Calculated properties

Calculations on Ti3Pt2PdZn2Al [Amm2] with HSE06 hybrid DFT yield an enthalpy of formation of -0.79 eV/atom.
With r2SCAN+rVV10, we obtain for Al1 Ca2 F9 Pb1 [No. 2] a K/μ of 2.07, a longitudinal elastic wave velocity (vl) of 4.89 km s⁻¹, a transverse wave speed cT of 2.65 km s⁻¹, a mean sound velocity vm of 2.96 km s⁻¹, a Debye temp. of 375 K and a minimal lattice thermal conductivity (k_min) of 1.0 W m⁻¹ K⁻¹.
With r2SCAN+rVV10 with HSE06 band edges, we obtain for a film of rhombohedral RbLuS2(10-11) on tetragonal SnO2(100) a VBM of RbLuS2 relative to SnO2 of 2.42 eV and a CBM of RbLuS2 relative to SnO2 of 2.80 eV.
With r2SCAN meta-GGA, we obtain for Fe4 Hf1 Mn1 [No. 216] a largest atomic magnetic moment of 3.61 Bohr magnetons, a magnetization of 1.67 T, a magnitude of the spin polarization at the Fermi level of 3 % and an E(lowest non-FM order) − E(FM) of 131 meV per magnetic atom.
With r2SCAN meta-GGA, we obtain for BaRhN [P42/mmc] a DOS at the Fermi level of 0.35 per eV per atom.
Calculations on the N_O defect in Ba2 Ca1 O6 Te1 [No. 225] with r2SCAN with HSE06 band edges yield an unpaired-spin count for q = +1 of 2, an unpaired-spin count for q = 0 of 1 and an unpaired-spin count for q = -1 of 0.00.
With r2SCAN+U, we obtain for Cr1 F2 Na5 O8 P2 [No. 147] an avg. Bader vol. (Na) of 8.4 Å3, an avg. Bader vol. (Cr) of 7.6 Å3, an avg. Bader vol. (P) of 2.9 Å3, an avg. Bader vol. (O) of 16.3 Å3 and an avg. Bader vol. (F) of 13.9 Å3.
Calculations on F6 Ir1 Ra1 [No. 148] with r2SCAN meta-GGA yield a conduction-band effective mass of 43.00 m0.